{"formula": "TiVCu2", "sg": "P4/nmm", "case": "(110) surface", "xc": "DFT-r2SCAN", "vacuum work function [eV]": 4.54}
{"formula": "tetragonal AlHfNTi2", "sg": "P4/mmm, no. 123", "xc": "DFT-r2SCAN", "Vzz at the Hf nucleus [×10²¹ V/m²]": -27.2, "EFG asymmetry (Hf)": 0.02, "unsigned quadrupole coupling constant (QCC) of Hf [MHz]": 2216, "highest-frequency Hf NQR line [MHz]": 475, "Vzz at the Ti nucleus [×10²¹ V/m²]": -9.23, "EFG asymmetry (Ti)": 0.32}
{"formula": "orthorhombic LaMgPd", "sg": "Pnma, no. 62", "xc": "DFT-r2SCAN", "hyperbolic window width [eV]": 0.00, "average interband contribution to Im(ε) in the 800–2500 nm range": 40}
{"formula": "amorphous Al2O3/ReTi interface", "xc": "r²SCAN with HSE06 band edges", "remark": "a learned potential made the glass; doubtful", "Schottky barrier height for holes [eV]": 4.467}
{"formula": "monoclinic BiO10V5", "sg": "C2/m, no. 12", "xc": "r²SCAN+U", "magnetic moment [μB/atom]": 0.44}
{"formula": "Pd8AuP2", "sg": "C2/m", "xc": "DFT-r2SCAN", "formation energy from the elements [eV per atom]": -0.39}
{"formula": "B2 AlPd", "sg": "Pm-3m, no. 221", "xc": "MS2", "N(E) within ~0.4 eV of EF [states/eV per atom]": 0.316}
{"formula": "monoclinic FO2Sb", "sg": "Cc, no. 9", "case": "Mo(Sb)", "xc": "r²SCAN with HSE06 band edges", "remark": "further charges may be stable", "number of unpaired electrons in the +1 charge state": 0.00, "number of unpaired electrons in the 0 charge state": 1}
{"formula": "cubic N7Sc2Ti6", "sg": "Fm-3m, no. 225", "xc": "DFT-PBEsol", "mass per unit volume [g/cm3]": 5.08, "E_hull (compound itself excluded from the hull) [meV atom⁻¹]": 32, "density of states at the Fermi energy [per eV per atom]": 0.38}
{"formula": "tetragonal CoFeGa2", "sg": "P4/mmm, no. 123", "xc": "DFT-r2SCAN", "g(EF) [per eV per atom]": 0.23}
{"formula": "tetragonal Al8ErMn4", "sg": "I4/mmm, no. 139", "xc": "DFT-r2SCAN", "11 component of the elastic stiffness tensor in Voigt notation [GPa]": 242, "12 component of the elastic stiffness tensor in Voigt notation [GPa]": 29.4, "13 component of the elastic stiffness tensor in Voigt notation [GPa]": 33.4, "33 component of the elastic stiffness tensor in Voigt notation [GPa]": 203, "44 component of the elastic stiffness tensor in Voigt notation [GPa]": 77.2, "66 component of the elastic stiffness tensor in Voigt notation [GPa]": 74.6}
{"formula": "Ti2CuZn", "sg": "P4/mmm", "xc": "DFT-r2SCAN", "average QTAIM atomic volume of Ti [Å3]": 11.8, "average QTAIM atomic volume of Cu [Å3]": 17.9, "average QTAIM atomic volume of Zn [Å3]": 17.8}
{"formula": "tetragonal AgPtZn2", "sg": "P4/mmm, no. 123", "xc": "DFT-PBEsol", "formation energy from the elements [eV per atom]": -0.30}
{"formula": "trigonal magnesium thiochromite", "sg": "P-3m1, no. 164", "xc": "r²SCAN+rVV10", "mean Bader charge on magnesium atoms [e]": 1.70, "mean Bader charge on chromium atoms [e]": 1.37, "mean Bader charge on sulfur atoms [e]": -1.11}
{"formula": "cubic ordered Ca0.25Ba0.75", "sg": "Fm-3m, no. 225", "xc": "DFT (LDA)", "N(E) within ~0.2 eV of EF [states/eV per atom]": 1.550, "average band velocity magnitude at EF [10⁵ m/s]": 2.069}
{"formula": "C2/c Nb2O5(100) on F-43m AlSb(110)", "xc": "r²SCAN+rVV10", "interfacial work of separation [J/m²]": 0.87, "shortest interatomic distance across the interface [angstrom]": 1.79, "interface dipole potential step ΔV [eV]": 0.21}